Computed values

1. L10 IrMn (P4/mmm): DFT-r2SCAN (remark: without LO-TO splitting) top optical phonon 240 cm⁻¹
2. cubic CaF6Ti (Fm-3m): DFT-PBEsol (remark: without LO-TO splitting) top optical phonon 642 cm⁻¹
3. In2Al2NAs3 (P3m1), on the lattice of In2Al2NP3: DFT-PBEsol (remark: without LO-TO splitting) top optical phonon 544 cm⁻¹
4. tetragonal BrCs2I4OTa (I4mm): r2SCAN+D3(BJ)-ATM (remark: without LO-TO splitting) top optical phonon 944 cm⁻¹
5. rhombohedral ordered W0.5Mo0.5O3 (R3m): AM05 (remark: without LO-TO splitting) top optical phonon 1039 cm⁻¹
6. α-B3LaO6: r2SCANh (remark: without LO-TO splitting) top optical phonon 1435 cm⁻¹
7. monoclinic NbSb4 (C2/c): PET-OMat-S (machine-learned potential) (remark: without LO-TO splitting) top optical phonon 208 cm⁻¹
8. tetragonal Cu2Ta3 (I4/mmm): PET-OMat-S (machine-learned potential) (remark: without LO-TO splitting) top optical phonon 191 cm⁻¹
9. monoclinic Cu2Pd (C2/m), pressure: 2 GPa: EAM (force field) (remark: without LO-TO splitting) top optical phonon 254 cm⁻¹
10. orthorhombic Hf2Mg3Pd6Zr (Immm): DFT-r2SCAN (remark: without LO-TO splitting) top optical phonon 271 cm⁻¹
11. tetragonal Al2Ca3O6 (I4/mmm): DFT-r2SCAN (remark: without LO-TO splitting) top optical phonon 779 cm⁻¹
12. tetragonal AlAuIn4Se8 (P-42m): DFT-r2SCAN (remark: without LO-TO splitting) top optical phonon 358 cm⁻¹
13. rhombohedral Cr2FeO6Sn (R3): DFT-PBEsol (remark: without LO-TO splitting) top optical phonon 578 cm⁻¹
14. rhombohedral Ir4Ni (R-3m): DFT-r2SCAN (remark: without LO-TO splitting) top optical phonon 261 cm⁻¹
15. orthorhombic SiZn2 (Immm): DFT-PBEsol (remark: without LO-TO splitting) top optical phonon 187 cm⁻¹
16. tetragonal Al2B3N5 (I-4m2), pressure: 8 GPa: DFT-r2SCAN (remark: without LO-TO splitting) top optical phonon 1170 cm⁻¹